First-principles data

With r²SCAN, we obtain for L10 FeNi a temperature derivative of thermal pressure in the a direction at 300 K of 8.1 MPa/K, a b-axis thermal pressure coefficient at 300 K of 8.1 MPa/K and a thermal pressure coefficient along the c axis at 300 K of 5.6 MPa/K.
With r²SCAN, we obtain for ZrNi2Al5 (I4/mmm) a temperature derivative of thermal pressure in the a direction at 300 K of 4.2 MPa/K, a b-axis thermal pressure coefficient at 300 K of 4.2 MPa/K and a thermal pressure coefficient along the c axis at 300 K of 3.8 MPa/K.